DFT results

AgGaI4 (space group No. 82) was studied in r²SCAN+rVV10, where its mean Bader charge (Ag) equals 0.33 e, its mean Bader charge (Ga) equals 1.04 e and its mean Bader charge (I) equals -0.34 e.

Within PBEsol, the (100) facet of TeSe5 (space group No. 5) (5.3 Å slab) is found to have a surface electron affinity of 5.38 eV.

Within HSE06, AlSiTe (space group No. 166) (+3% [1-100]/[0001] shear strain) is found to have a theoretical band gap of 1.41 eV.

BaAl2Se4 (space group No. 87) was studied in r²SCAN+rVV10, where its hole mass (in the ab plane) equals 1.1 m_e and its hole mass (along c) equals 2.2 m_e.

Within PBEsol, a (110) film of La3AuZn2 (about 8 Å thick, with Cu for the outermost Au) is found to have a work function of 3.08 eV.

Within r²SCAN with HSE06 band edges, a La-for-Sr substitution in SrCa(CO3)2 (space group No. 26) (at the chemical potential limit most favorable to the defect) (remark: further charges may be stable) is found to have a formation energy with Fermi level in mid gap of 0.14 eV.

Within r²SCAN, TaRhPd6 (space group No. 139) is found to have an elastic constant (C11) of 278 GPa, an elastic constant (C12) of 185 GPa, an elastic constant (C13) of 164 GPa, an elastic constant (C33) of 278 GPa, an elastic constant (C44) of 106 GPa and an elastic constant (C66) of 118 GPa.

Within r²SCAN+U, Tl2UI4Br2 (space group No. 12) is found to have a field gradient Vzz (Tl) of -1.93 ×10²¹ V/m², a field gradient's asymmetry (Tl) of 0.46, a field gradient Vzz (I) of -8.14 ×10²¹ V/m², a field gradient's asymmetry (I) of 0.71, a quadrupole coupling size (I) of 135 MHz and a highest NQR line (I) of 37.6 MHz.

tetragonal NbO(PO4) was studied in r²SCAN, where its shear modulus equals 59.3 GPa, its Young's modulus equals 134 GPa, its Poisson ratio equals 0.13, its density equals 4.00 g/cm³, its hydrostatic bulk modulus equals 59.6 GPa and its universal anisotropy index equals 0.95.

Within LDA (VWN), HfCrAl6 (space group P4/mmm) is found to have a net magnetic moment of 0.17 μB per atom.

BaAlGeF (space group P4/nmm) was studied in r²SCAN+SOC (remark: The undoped crystal's own electrons and holes change the coefficient by 10 μV/K or more up to 10²⁰ per cm³ at 300 K, up to 10²¹ at 600 K and up to 10²¹ at 900 K, and the second set's often at heavier doping and lower temperature too. Those values hang on the overlap, and on giving electrons and holes the same relaxation time. r2SCAN can close a real gap. HSE06 gives these bands no gap), where its undoped Seebeck coefficient (300 K) equals 19 μV/K, its undoped Seebeck coefficient (600 K) equals 33 μV/K and its undoped Seebeck coefficient (900 K) equals 34 μV/K.

Within PBEsol, TiRhAg2 (space group No. 139) is found to have a lowest optical phonon at the zone centre (negative if imaginary) of 76.09 cm⁻¹.